Calculations on tetragonal In2SeS2 in I4_1md with r²SCAN+rVV10 yield a √⟨u²⟩ per Cartesian component for In at 298 K of 0.149 Å, a √⟨u²⟩ per Cartesian component for Se at 298 K of 0.197 Å and a √⟨u²⟩ per Cartesian component for S at 298 K of 0.144 Å.